Calculations on cubic Lu2O3 with PBE yield a cell volume V of 1139 Å³ and a number of atoms in the cell of 80.
With r2SCAN, we obtain for CsSi21As3 [P-31m, No. 162] a unit cell volume of 1112 Å³, a number of formula units Z of 2 and a volume per atom of 22.24 Å³.
With PET-OMat-S (machine-learned potential), we obtain for Ba3CaZn4Sn4 [C2/m, No. 12] a unit cell volume of 737.6 Å³ and a number of formula units Z of 2.
Calculations on GaAl4N3As2 [R3m] with r2SCAN yield a unit cell volume (hexagonal axes, 30 atoms) of 454.8 Å³.
Calculations on MnHfF6 [P-1, No. 2] with r2SCAN yield a unit cell volume (8 atoms) of 137.5 Å³.
With AM05, we obtain for PtNi3Cu2Al4 [P3m1, No. 156] a volume of the unit cell of 136.0 Å³ and a number of formula units Z of 1.
Calculations on V2Se [P4/nmm, No. 129] with rVV10 yield a volume of the conventional unit cell (Z = 2) of 98.37 Å³ and a volume per atom of 16.39 Å³.
With SOGGA11, we obtain for NbTiGe [I4/mmm, No. 139] a volume of the unit cell of 204.5 Å³ and a number of atoms in the cell of 12.
Calculations on Si3O5(OH)2 [C2] with r2SCAN yield a cell volume V of 574.6 Å³, a number of formula units Z of 4 and a volume per atom of 11.97 Å³.
Calculations on Sc2NS [P63/mmc, No. 194] with r2SCAN yield a cell volume V (8 atoms) of 114.8 Å³.
Calculations on Sr5CaZn6 [Cmmm, No. 65] with r2SCAN+SOC yield a volume of the unit cell (Z = 2) of 684.3 Å³ and a volume per atom of 28.51 Å³.
With PET-OMAD-S (machine-learned potential), we obtain for BaY4In5 [P4/mmm, No. 123] a unit cell volume (10 atoms) of 273.0 Å³.
Calculations on SrPd(CN)4 [I4/m, No. 87] with r2SCAN+rVV10 yield a unit cell volume of 396.8 Å³ and a number of formula units Z of 2.
Calculations on KNaH2O2 [Pm, No. 6] with PBEsol+D3(BJ) yield a unit cell volume of 71.50 Å³, a number of formula units Z of 1 and a volume per atom of 11.92 Å³.
With PBE, we obtain for ε-W2C a unit cell volume of 113.6 Å³ and a number of atoms in the cell of 9.
With r2SCAN, we obtain for Si8Ge3C3Sn2 [P3m1] a unit cell volume of 295.5 Å³ and a number of formula units Z of 1.
Calculations on Rb2NaRhF6 [Fm-3m, No. 225] with HSE06 yield a volume of the conventional unit cell of 624.4 Å³, a number of formula units Z of 4 and a volume per atom of 15.61 Å³.
With PBEsol, we obtain for TiCo3Ni2 [Amm2, No. 38] a unit cell volume (12 atoms) of 131.9 Å³ and a volume per atom of 10.99 Å³.
Calculations on Li6UPd12 [R-3, No. 148] with r2SCAN yield a volume of the unit cell (hexagonal axes) of 851.0 Å³ and a number of formula units Z of 3.
With EAM (force field), we obtain for Fe3Co2 [Fmmm] a cell volume V (20 atoms) of 229.0 Å³.
With r2SCAN, we obtain for Li2Zn2W3O12 [P1, No. 1] a unit cell volume of 274.0 Å³, a number of atoms in the cell of 19 and a volume per atom of 14.42 Å³.
With SevenNet-l3i5 (machine-learned potential), we obtain for Ta6SnSb [Pm-3, No. 200] a volume of the unit cell (Z = 1) of 150.2 Å³ and a volume per atom of 18.77 Å³.
With r2SCAN, we obtain for Tl2FePd3S6 [P-3m1, No. 164] a volume of the unit cell (12 atoms) of 254.4 Å³ and a volume per atom of 21.20 Å³.
Calculations on CoNiCu6 [P4/mmm, No. 123] with r2SCAN yield a conventional cell volume of 91.11 Å³ and a number of atoms in the cell of 8.